## monoclinic In$_{2}$PaI$_{4}$Cl$_{2}$ (space group #12)
r2SCAN+rVV10 results
abs(m$_{spin}$) on Pa (SOC): 0.85 Bohr magnetons
net spin magnetic moment including spin–orbit interaction: 0.94 μB per formula unit